Simulation summary

- trigonal TiNb₃Sn₂B₂ (P3m1, no. 156): r²SCAN reflectance at 450 nm 49 %, reflectance at 550 nm 47 %, reflectance at 633 nm 44 %, reflectance at 650 nm 44 %
- Sc6SbSe2S3 (C2/m): r²SCAN N(E_F) including spin-orbit coupling 0.44 per eV per atom
- junction between Hg₀.₂₅Mg₀.₇₅S₀.₄₃₇₅Se₀.₅₆₂₅ and Hg₀.₃₁₂₅Cd₀.₆₈₇₅S₀.₈₇₅Te₀.₁₂₅ on a (001) InP substrate: HSE06 with spin–orbit coupling conduction band offset ΔE_c (positive if lower in Hg₀.₂₅Mg₀.₇₅S₀.₄₃₇₅Se₀.₅₆₂₅) -0.706 eV, valence band offset ΔE_v (positive if lower in Hg₀.₃₁₂₅Cd₀.₆₈₇₅S₀.₈₇₅Te₀.₁₂₅) -0.606 eV, calculated band gap of Hg₀.₂₅Mg₀.₇₅S₀.₄₃₇₅Se₀.₅₆₂₅ 2.430 eV, calculated band gap of Hg₀.₃₁₂₅Cd₀.₆₈₇₅S₀.₈₇₅Te₀.₁₂₅ 1.118 eV
- monoclinic AgMg₂InSe₄ (Cm, no. 8): HSE06 with spin–orbit coupling intrinsic S(600 K) along the σ_max axis -267 uV/K, intrinsic S(900 K) along the σ_max axis -170 uV/K, S (undoped, second-best conducting axis, 600 K) -882 uV/K, S (undoped, second-best conducting axis, 900 K) -625 uV/K, Seebeck coefficient S of the undoped material at 600 K along the principal axis of lowest conductivity -1004 uV/K, Seebeck coefficient S of the undoped material at 900 K along the principal axis of lowest conductivity -685 uV/K
- orthorhombic GeAsTe₂ (Pmmm, no. 47): r2SCAN+rVV10 Fermi-level DOS projected onto Ge 4s orbitals (per eV per Ge atom) 0.067, Fermi-level DOS projected onto Ge 4p orbitals (per eV per Ge atom) 0.36, Fermi-level DOS projected onto As 4s orbitals (per eV per As atom) 0.022, Fermi-level DOS projected onto As 4p orbitals (per eV per As atom) 0.83, Fermi-level DOS projected onto Te 5s orbitals (per eV per Te atom) 0.054, Fermi-level DOS projected onto Te 5p orbitals (per eV per Te atom) 0.23
- tetragonal CaHfRh (P4/nmm, no. 129): r²SCAN G 18.7 GPa, Young's modulus E 51.2 GPa, Poisson's ratio ν 0.36, crystal density 7.26 g/cc, bulk modulus of elasticity 59.2 GPa, elastic anisotropy index Aᵁ 0.98
- Mg6RhGa2 (P-62m): r²SCAN CIELAB lightness 87, CIELAB red-green coordinate a* 3, color parameter b* 3, C* (CIELAB color) 4
- Y2CuAuO4 (P-6m2): r²SCAN (remark: signs depend on the cell's orientation) ionic contribution to the Pockels coefficient r22 -0.03 pm/V
- Mn8CN (Fm-3m): SevenNet-l3i5 (machine-learned potential) bulk modulus B_0 129 GPa
- BiCuO2 (C2/m): r2SCAN with spin–orbit coupling (remark: The undoped crystal's own electrons and holes change the coefficient by 10 μV/K or more up to 10¹⁹ per cm³ at 900 K, and the second set's often at heavier doping and lower temperature too. Those values, of which some even have their sign reversed, hang on the gap, and on giving electrons and holes the same relaxation time. r2SCAN usually makes a gap too narrow. HSE06 gives these bands a gap of 1.86 eV) σ/τ in the direction of maximum conductivity at zero doping and T = 600 K 0.0012 ×10¹⁸ per Ω m s, σ/τ in the direction of maximum conductivity at zero doping and T = 900 K 0.049 ×10¹⁸ per Ω m s, σ_2/τ (undoped, 600 K) 0.0011 ×10¹⁸ per Ω m s, σ_2/τ (undoped, 900 K) 0.043 ×10¹⁸ per Ω m s, undoped electrical conductivity over relaxation time along the third principal axis at 600 K 0.00077 ×10¹⁸ per Ω m s, undoped electrical conductivity over relaxation time along the third principal axis at 900 K 0.030 ×10¹⁸ per Ω m s
- Y2Au3Zn4Al (P-4m2): r²SCAN G 22.2 GPa, Young's modulus E 62.2 GPa, Poisson's ratio ν 0.40, crystal density 9.31 g/cc, bulk modulus of elasticity 99.3 GPa, elastic anisotropy index Aᵁ 3.8
- junction between LaYO₃ and BaHfₓSn₁₋ₓO₃ (x = 0.75) on a (001) BaHf₀.₇₅Sn₀.₂₅O₃ substrate: a dielectric-dependent hybrid with spin–orbit coupling valence band offset ΔE_v (positive if lower in BaHf₀.₇₅Sn₀.₂₅O₃) 0.464 eV, calculated band gap of LaYO₃ 6.897 eV, calculated band gap of BaHf₀.₇₅Sn₀.₂₅O₃ 5.987 eV